First-principles data

Calculations on CaIn2N2 (P63/mmc) with r2SCAN yield a calculated bandgap of 0.83 eV.
Calculations on rhombohedral ScRbTe2 (R-3m, #166) with HSE06 yield a calculated bandgap of 1.59 eV.